| formula | space group | method | remark | result |
|---|---|---|---|---|
| Ca2AgSn3 | Cm | DFT (r2SCAN) | - | plasma frequency ω_p 3.63 eV; rms band velocity at the Fermi level 5.94 ×10⁵ m/s; product of resistivity and mean free path 23.3 ×10⁻¹⁶ Ω m²; minimum plasma frequency 2.55 eV; ω_p,max 4.07 eV; ρ × λ (best axis) 17.9 ×10⁻¹⁶ Ω m² |
| K2LiV5O14·5H2O | P-1 | DFT (r2SCAN) | - | r2SCAN band gap without spin-orbit coupling 2.61 eV |
| glassy SnO2-In2O3-WO3 (24.2 mol% In2O3 and 7.5 mol% WO3, balance SnO2) | - | r2SCAN+rVV10 | a learned potential made the glass; this method failed its lab check; its conductivities tend to be low | k_AF (T = 300 K) 0.748 W/(m·K); thermal diffusivity (300 K) 0.312 mm²/s |
| GaAlSTe2 | Cc | DD-RSH-CAM | - | calculated VBM–CBM gap 3.01 eV |
| La2AuO4 | Cmce | DFT (r2SCAN) | - | reflectance at a wavelength of 450 nm 15 %; reflectance at a wavelength of 550 nm 13 %; reflectance at a wavelength of 633 nm 16 %; reflectance at a wavelength of 650 nm 16 % |
| magnesium azide | Fddd | DFT-PBEsol | - | highest Gamma-point phonon wavenumber of the calculated cell 2248 cm-1 |
| RbMn3O6 | C2/m | r2SCAN+U | - | energy above the convex hull 0.0 meV atom⁻¹; ρ 3.86 g/cc |
| Pd8GaBi2 | C2/m | DFT (r2SCAN) | - | main component V_zz of the EFG tensor at Ga -3.80 ×10²¹ V/m²; Ga-site field-gradient asymmetry parameter 0.36; magnitude of e²qQ/h at the Ga site 15.7 MHz; highest-frequency Ga NQR line 8.02 MHz; main component V_zz of the EFG tensor at Bi -13.7 ×10²¹ V/m²; Bi-site field-gradient asymmetry parameter 0.41 |